First-principles data

Formula  Space group  Case  Functional  Remark  Result
YBiO<sub>3</sub>  R3c, No. 161  bismuth-on-yttrium antisite defect (BiY), in the growth regime where the defect forms most readily  r2SCAN with HSE06 band edges  further charges may be stable  defect formation energy ΔH<sub>D</sub>,q (q = +2, E<sub>F</sub> = E<sub>V</sub>) -2.41 eV; defect formation energy ΔH<sub>D</sub>,q (q = +1, E<sub>F</sub> = E<sub>V</sub>) -0.89 eV
Ta5Nb4Rh2  C2/m  -  r2SCAN  -  elastic stiffness constant C<sub>11</sub> 308 GPa; elastic stiffness constant C<sub>12</sub> 177 GPa; elastic stiffness constant C<sub>13</sub> 153 GPa; elastic stiffness constant C<sub>22</sub> 309 GPa; elastic stiffness constant C<sub>23</sub> 151 GPa; elastic stiffness constant C<sub>33</sub> 325 GPa
Y<sub>2</sub>CoAl<sub>3</sub>  R-3m, No. 166  -  r2SCAN  -  E<sub>f</sub> -0.47 eV per atom
RbUO<sub>2</sub>(NO<sub>3</sub>)<sub>3</sub> (rubidium uranyl nitrate)  R-3c, No. 167  -  r2SCAN  -  phonon cutoff frequency 1581 cm⁻¹; maximum longitudinal phonon frequency at the Gamma point 1581 cm⁻¹; average phonon frequency 505 cm⁻¹; first-moment Debye temperature 969 K; largest gap in the vibrational density of states (VDOS) 435 cm⁻¹; ZPE 93.9 meV/atom